orthorhombic CsCuO2 (Cmcm); r²SCAN+rVV10; unit cell volume (16 atoms) 326.2 Å³; volume per atom 20.39 Å³
fluorite-type strontium chloride (Fm-3m); DFT-r2SCAN; unit cell volume (12 atoms) 340.0 Å³